Calculated properties

When Au3Sn2Ge2 (C2/m) is calculated with PET-OMat-S (machine-learned potential), the unit-cell volume (Z = 2) is 313.2 Å³. We ran r2SCAN on hexagonal CuLuSi (P6_3/mmc, #194) and found that its volume of the conventional unit cell (6 atoms) is 104.1 Å³. We ran r2SCAN on monoclinic Co3NiRh2 (C2/m, #12) (remark: doubtful) and found that its cell volume is 144.1 Å³ and its number of formula units Z is 2. We ran HSE06 on wurtzite-kesterite Cu2S4SiZn and found that its conventional cell volume (16 atoms) is 293.8 Å³. We ran r2SCAN+rVV10 on trigonal ISn2 (P-3m1, #164) and found that its conventional cell volume (6 atoms) is 245.0 Å³. We ran r2SCAN+rVV10 on monoclinic AuITe (P2_1/c, #14) and found that its unit cell volume is 393.4 Å³, its number of atoms in the cell is 12 and its volume per atom is 32.78 Å³. We ran PBEsol on KLiZnTe2 (P3m1) and found that its conventional cell volume (5 atoms) is 143.0 Å³. When C20H14OS (P21/m) is calculated with r2SCAN+rVV10, the volume of the unit cell (Z = 2) is 699.8 Å³. We ran MACE-MPA-0 (machine-learned potential) on trigonal CoIr2Si3Ti3 (P3m1, #156) and found that its unit cell volume is 145.7 Å³ and its number of atoms in the cell is 9. When monoclinic As4ReRh3 (Pm, #6) is calculated with MACE-MPA-0 (machine-learned potential), the conventional cell volume is 127.9 Å³ and the number of atoms in the cell is 8. We ran PET-MAD-S 1.6 (machine-learned potential) on rock-salt AgF and found that its cell volume V (8 atoms) is 119.4 Å³. When SnO2 (Pbca) is calculated with r2SCAN, the cell volume (Z = 8) is 303.1 Å³ and the volume per atom is 12.63 Å³. When trigonal Al2Ni3Zn (P-3m1, #164) is calculated with PBE, the cell volume (Z = 1) is 72.66 Å³. When RbPt2Se3 (R-3m) is calculated with LDA, the cell volume V (hexagonal axes, 36 atoms) is 914.9 Å³. We ran PBEsol on tetragonal Mo3N4Nb (I4/mmm, #139) and found that its unit cell volume (Z = 2) is 160.6 Å³. We ran r2SCAN on monoclinic As2Ga2P2PbSn (Cm, #8) and found that its unit cell volume (32 atoms) is 702.1 Å³. We ran r2SCAN on monoclinic CsGaO6Se2 (C2/m, #12) and found that its unit cell volume is 1338 Å³, its number of atoms in the cell is 80 and its volume per atom is 16.73 Å³. When orthorhombic Al2NbNi (Pmmn, #59) is calculated with PBEsol, the cell volume V is 115.3 Å³ and the number of atoms in the cell is 8. We ran HSE06 on tetragonal Au2Mn (I4/mmm, #139) and found that its volume of the unit cell (Z = 2) is 102.7 Å³. We ran r2SCAN on monoclinic BNb5Ru4 (C2/m, #12) and found that its cell volume is 610.8 Å³, its number of formula units Z is 4 and its volume per atom is 15.27 Å³. When trigonal Br6MnNpRb (P-31c, #163) is calculated with r2SCAN+U+rVV10, the cell volume V is 656.1 Å³ and the number of atoms in the cell is 18. When 3R-S2W is calculated with GFN1-xTB (tight binding), the unit cell volume (hexagonal axes) is 152.5 Å³, the number of atoms in the cell is 9 and the volume per atom is 16.95 Å³. When ScHfZr3 (Cm) is calculated with PET-OMat-S (machine-learned potential), the unit cell volume (Z = 2) is 230.7 Å³ and the volume per atom is 23.07 Å³. When BaCd2P2 (P-3m1) is calculated with r2SCAN, the cell volume is 128.9 Å³, the number of atoms in the cell is 5 and the volume per atom is 25.79 Å³. We ran LDA on hexagonal AlGaSe2 (P-6m2, #187) and found that its unit-cell volume is 189.0 Å³, its number of formula units Z is 2 and its volume per atom is 23.63 Å³. When RbTiF4 (Cmcm) is calculated with r2SCAN, the cell volume V (24 atoms) is 406.1 Å³. We ran PBEsol+D3(BJ) on trigonal Ag2CaS2 (P-3m1, #164) and found that its unit-cell volume (Z = 1) is 96.22 Å³. We ran r2SCAN on monoclinic Ag2Al2S3Se (C2, #5) and found that its volume of the unit cell (16 atoms) is 351.3 Å³ and its volume per atom is 21.95 Å³. We ran PET-MAD-S 1.6 (machine-learned potential) on rhombohedral Au8F6S (R-3, #148) and found that its cell volume V (hexagonal axes) is 739.3 Å³ and its number of formula units Z is 3. We ran PET-OMat-S (machine-learned potential) on orthorhombic FeHSe2 (Pnnm, #58) and found that its unit cell volume is 112.7 Å³ and its number of atoms in the cell is 8. When SrAg4Al4 (I4/m) is calculated with r2SCAN, the volume of the unit cell (Z = 2) is 377.6 Å³. We ran r2SCAN+rVV10 on scheelite-type AgO4Re and found that its unit-cell volume is 323.0 Å³ and its number of atoms in the cell is 24.